Density: theory against experiment

### La3B2N4 (Immm)
| source | value | notes |
|---|---|---|
| r2SCANh | 6.43 g/cm³ | calculated |
| PBE | 6.37 g/cm³ | calculated |
| optB86b-vdW | 6.48 g/cm³ | calculated |
| r2SCAN+rVV10 | 6.46 g/cm³ | calculated |
| r2SCAN | 6.4 g/cm³ | calculated |
| expt. | 6.43 g/cm³ | orthorhombic, single crystal, calculated from X-ray cell, X-ray diffraction |

### BaHI (P4/nmm)
| source | value | notes |
|---|---|---|
| LDA | 5.569 g/cm³ | calculated |
| rev-vdW-DF2 | 5.2 g/cm³ | calculated |
| r2SCAN | 5.01 g/cm³ | calculated |
| PBE | 4.97 g/cm³ | calculated |
| HSE06 | 5.02 g/cm³ | calculated |
| expt. | 4.8 g/cm³ | PbClF type, 298 K |

### β-U3O8
| source | value | notes |
|---|---|---|
| PBEsol | 8.473 g/cm³ | calculated |
| r2SCAN+rVV10 | 8.34 g/cm³ | calculated |
| r2SCAN+U | 8.23 g/cm³ | calculated |
| expt. | 8.324 g/cm³ | β, powder, from unit cell |

### Li2C2 (Immm)
| source | value | notes |
|---|---|---|
| HSE06 | 1.36 g/cm³ | calculated |
| PBEsol | 1.381 g/cm³ | calculated |
| PBE | 1.339 g/cm³ | calculated |
| r2SCAN+rVV10 | 1.36 g/cm³ | calculated |
| r2SCAN | 1.35 g/cm³ | calculated |
| expt. | 1.31 g/cm³ | orthorhombic, X-ray |
| expt. | 1.3 g/cm³ | orthorhombic |

### Nd2Pd2O5 (P42/m)
| source | value | notes |
|---|---|---|
| r2SCANh | 8 g/cm³ | calculated |
| HSE06 | 8 g/cm³ | calculated |
| expt. | 8.074 g/cm³ | X-ray density, X-ray powder diffraction |

### B1 ZrN
| source | value | notes |
|---|---|---|
| LDA | 7.516 g/cm³ | calculated |
| PBEsol | 7.41 g/cm³ | calculated |
| r2SCAN | 7.25 g/cm³ | calculated |
| PBE | 7.207 g/cm³ | calculated |
| HSE06 | 7.36 g/cm³ | calculated |
| expt. | 7.32 g/cm³ | cubic, 293 K |
| expt. | 7.349 g/cm³ | NaCl type, X-ray density |
| expt. | 7.3 g/cm³ | rocksalt, X-ray density |
| expt. | 7.09 g/cm³ | cubic, 298 K |

### Zn3(BO3)(PO4) (P-6)
| source | value | notes |
|---|---|---|
| r2SCAN | 4.35 g/cm³ | calculated |
| expt. | 4.33 g/cm³ | β, hexagonal, experimental |
| expt. | 4.34 g/cm³ | β, hexagonal, calculated from X-ray cell |

### HF (Cmc21)
| source | value | notes |
|---|---|---|
| r2SCAN+rVV10 | 2.03 g/cm³ | calculated |
| rev-vdW-DF2 | 1.86 g/cm³ | calculated |
| r2SCAN | 1.9 g/cm³ | calculated |
| expt. | 1.66 g/cm³ | solid, 176 K |
| expt. | 1.663 g/cm³ | solid, solid state |
| expt. | 1.653 g/cm³ | solid, 179.4 K |
| expt. | 1.749 g/cm³ | solid, 82 K |

### Pu5Si3 (I4/mcm)
| source | value | notes |
|---|---|---|
| PBEsol | 12.85 g/cm³ | calculated |
| r2SCAN | 11.6 g/cm³ | calculated |
| expt. | 11.98 g/cm³ | tetragonal |
| expt. | 11.982 g/cm³ | X-ray |

### PbUV2O9 (P21/c)
| source | value | notes |
|---|---|---|
| r2SCAN | 5.81 g/cm³ | calculated |
| expt. | 5.82 g/cm³ | - |

### berdesinskiite (TiV2O5)
| source | value | notes |
|---|---|---|
| r2SCAN+U | 4.54 g/cm³ | calculated |
| PBE | 4.53 g/cm³ | calculated |
| r2SCAN | 4.59 g/cm³ | calculated |
| expt. | 4.536 g/cm³ | berdesinskiite, from X-ray cell |

### alpha-CdIn2Se4
| source | value | notes |
|---|---|---|
| HSEsol | 5.54 g/cm³ | calculated |
| HSE06+D3 | 5.65 g/cm³ | calculated |
| PBEsol | 5.519 g/cm³ | calculated |
| r2SCAN | 5.32 g/cm³ | calculated |
| PBE | 5.148 g/cm³ | calculated |
| expt. | 5.54 g/cm³ | direct experimental density, not x-ray |